Crystal & Space group & Case & Theory & Result \\
\hline
ScMg5In6 & Immm & - & r2SCAN & wavelength of the reflectance dip 520 nm; reflectance R(λ_dip) 69 % \\
LaInPO & R-3m & 300 K & r2SCAN & lattice thermal conductivity (κl) along [100] 10 W m⁻¹ K⁻¹; κph ∥ b 10 W m⁻¹ K⁻¹; c-axis lattice thermal conductivity 6.7 W m⁻¹ K⁻¹ \\
Zr4Pt2O & I4/mmm & - & r2SCAN & real permittivity ε′ at 633 nm 2.4; imaginary part of the dielectric function at 633 nm 18 \\
CrSnAsO6 & P42nm & - & r2SCAN+U & heat of formation -1.9 eV/atom \\
Zr6AuC4 & Cmcm & - & r2SCAN & Zr-4d N(EF) per eV per Zr atom 0.48; Au-5d N(EF) per eV per Au atom 0.13; C-2p N(EF) per eV per C atom 0.092 \\
interface between RhGa and ZnTe (001) & - & - & r2SCAN & γ_int 0.97 J/m2 \\
La8CoRh5 & I-4 & - & r2SCAN & La-5d N(EF) per eV per La atom 0.75; La-4f N(EF) per eV per La atom 0.074; Co-3d N(EF) per eV per Co atom 0.53; Rh-4d N(EF) per eV per Rh atom 0.20 \\
Na2CoPdO4 & P2/m & - & r2SCAN+U & density of states effective mass for electrons 0.74 mₑ; Nc at room temperature 1.6e+19 per cm³; energy separation to the next conduction band of the same spin 1.02 eV; opposite-spin CB edge relative to the overall CB minimum 0.37 eV; hole effective mass mh* 2.2 mₑ; m*_DOS,h 2.2 mₑ \\